Simulation summary

Task: estimate the r2SCAN+U+rVV10 result for monoclinic AgBr8V2 [C2/m, no. 12].
Answer: energy of formation -0.74 eV/atom

Task: estimate the r2SCAN+rVV10 shifted to the HSE06 gap result for cubic caesium hexachloroosmate [Fm-3m, no. 225].
Answer: refractive index at long wavelengths 2.00, electronic permittivity 3.98, refractive index at 589 nm 1.65, onset of direct absorption at 1 per μm 1.63 eV, computed onset above band gap 0.05 eV and onset of direct absorption at 10 per μm 1.63 eV